Calculated properties

compound, space group, functional, result
monoclinic Ru₂GeP, "P2₁/m, monoclinic", "r2SCAN, harmonic", "lowest optical phonon at Γ (negative if imaginary) by r2SCAN 99 cm⁻¹; highest phonon at Γ without the LO shift by r2SCAN 414 cm⁻¹; lowest phonon among the waves that double the cell (negative if imaginary) by r2SCAN 57 cm⁻¹; most imaginary phonon (negative, or 0 if there is none) by r2SCAN 0 cm⁻¹; top of the phonon spectrum by r2SCAN 432 cm⁻¹; mean phonon frequency by r2SCAN 228 cm⁻¹"
monoclinic Cr(BF₄)₂, "C2/c, monoclinic", r2SCAN+U, gap slope with pressure -121 meV/GPa; calculated gap slope with log volume 1.86 eV; calculated least direct gap slope with log volume 1.75 eV; log moment slope with log volume 0.01; hydrostatic bulk modulus 15.3 GPa